MACE-MPA-0 (machine-learned potential) gives Hg₂Cd₃ZnSe₄Te₂ (Cm, #8) a conventional cell volume (Z = 2) of 752.1 Å³.
r2SCAN+rVV10 predicts that Nb₃Sc₂Si₃ (Amm2, #38) has a conventional cell volume (Z = 4) of 550.4 Å³ and a volume per atom of 17.20 Å³.
r2SCAN+rVV10 gives RbTl₃Te₂O₆ (C2, #5) a unit cell volume (Z = 4) of 982.6 Å³.
r2SCAN+rVV10 gives YPtSb (F-43m) a unit cell volume of 282.2 Å³ and a number of atoms in the cell of 12.
r2SCAN+rVV10 gives Bi₆K₅Te₁₂ (R-3m, #166) a volume of the conventional unit cell (hexagonal axes) of 2488 Å³ and a number of atoms in the cell of 69.
r2SCAN+rVV10 gives CaMgTe2 (Pnma) a unit-cell volume of 464.2 Å³ and a number of atoms in the cell of 16.
SevenNet-0+D3(BJ) (machine-learned potential) gives elemental sulfur (S) (C2/c, #15) a unit cell volume of 209.6 Å³ and a number of atoms in the cell of 8.
rigid-ion Morse (force field) gives ordered Ge₀.₂₅Si₀.₇₅O₂ (C2, #5) a cell volume V of 347.7 Å³, a number of atoms in the cell of 24 and a volume per atom of 14.49 Å³.
r2SCAN gives NaIrPbH6 (F-43m) a unit-cell volume (36 atoms) of 410.0 Å³ and a volume per atom of 11.39 Å³.
LDA gives ruthenium monosilicide (RuSi) (P-6m2, #187) a volume of the unit cell of 25.71 Å³ and a number of atoms in the cell of 2.
PET-OMat-S (machine-learned potential) predicts that MnLi₂SiSe₄ (I-42m, #121) has a unit cell volume (16 atoms) of 376.4 Å³.
rMS-RPBEl predicts that AlBiO₃ (R-3c, #167) has a cell volume V (hexagonal axes, 30 atoms) of 330.2 Å³.
r2SCAN predicts that LaO₂ (C2/m, #12) has a volume of the unit cell of 186.1 Å³, a number of formula units Z of 4 and a volume per atom of 15.51 Å³.
r2SCAN gives PtSiO₄ (P2₁/c, #14) a cell volume (Z = 2) of 110.9 Å³.
PET-OMat-S (machine-learned potential) gives ScSrB₄C₄ (P4/m, #83) a cell volume V of 105.4 Å³ and a number of formula units Z of 1.
r2SCAN predicts that strontium yttrate (SrY₂O₄) (Fd-3m, #227) has a unit cell volume (56 atoms) of 937.4 Å³.
HSE06 gives AlVO₃ (P2₁/m, #11) (remark: not the ground state) a cell volume V of 108.1 Å³ and a number of atoms in the cell of 10.
HSE06+D3(BJ) predicts that WMoSeS₃ (Cm, #8) has a conventional cell volume of 414.1 Å³, a number of atoms in the cell of 24 and a volume per atom of 17.25 Å³.
r2SCAN+rVV10 predicts that Mo2Re2N (R-3m) has a unit cell volume (hexagonal axes, Z = 3) of 194.8 Å³ and a volume per atom of 12.99 Å³.
HSE06 predicts that Cu4In4Te3SeS4 (P1) has a cell volume of 401.6 Å³ and a number of formula units Z of 1.
optB86b-vdW gives Lu₂Se (P6₃/mmc, #194) a unit cell volume (6 atoms) of 151.7 Å³ and a volume per atom of 25.28 Å³.
PET-MAD-S 1.6 (machine-learned potential) gives W₆Nb (C2/m, #12) a cell volume of 227.3 Å³ and a number of atoms in the cell of 14.
PBE+U predicts that NiInSr₃O₆ (R-3c, #167) has a cell volume V (hexagonal axes, 66 atoms) of 928.0 Å³.
PET-OMAD-S+D3(BJ) (machine-learned potential) gives GaIn₃TeSe₃ (P3m1, #156) a unit cell volume of 221.1 Å³, a number of formula units Z of 1 and a volume per atom of 27.63 Å³.